{"formula": "Bi2MnFeO6", "sg": "P1, No. 1", "xc": "r2SCAN+U", "total spin moment per formula unit [μB]": 1.0}
{"formula": "K2Na4Ba3O6", "sg": "P-3m1", "xc": "r2SCAN+rVV10", "total magnetic moment per formula unit [μB]": 0.00}
{"formula": "K6IrCrF12", "sg": "R-3m", "xc": "LDA", "remark": "another spin order may be lower", "total magnetic moment per formula unit [μB]": 3.0}
{"formula": "Mn3Fe3Sn2", "sg": "P-6m2", "xc": "PBE", "remark": "another spin order may be lower", "magnetic moment per formula unit [μB]": 11.42}